| formula | space group | method | result |
|---|---|---|---|
| Ba2Ac2S5 | Cmce | r2SCAN+rVV10 | mean Bader atomic volume of barium 27.3 Å^3; mean Bader atomic volume of actinium 23.5 Å^3; mean Bader atomic volume of sulfur 31.1 Å^3 |
| MnRuSb6 | C2/m | r2SCAN+rVV10 | mean Bader atomic volume of manganese 14.0 Å^3; mean Bader atomic volume of ruthenium 19.5 Å^3; mean Bader atomic volume of antimony 28.4 Å^3 |
| YAsS4 | P-1 | r2SCAN+rVV10 | mean Bader atomic volume of yttrium 14.7 Å^3; mean Bader atomic volume of arsenic 14.0 Å^3; mean Bader atomic volume of sulfur 29.6 Å^3 |
| CaZnGaAl2 | I4mm | r2SCAN | mean Bader atomic volume of calcium 14.3 Å^3; mean Bader atomic volume of zinc 25.1 Å^3; mean Bader atomic volume of gallium 29.0 Å^3; mean Bader atomic volume of aluminum 13.7 Å^3 |